Calculated properties

[r2SCAN] Ba₃Tb₈HgPd₄O₂₀ [I4/m]: unit cell volume (Z = 2) = 999.4 Å³, volume per atom = 13.88 Å³
[PBE] barium strontium tantalum oxide (BaSrTa₂O₆) [P4/mmm]: unit cell volume = 137.1 Å³, number of formula units Z = 1, volume per atom = 13.71 Å³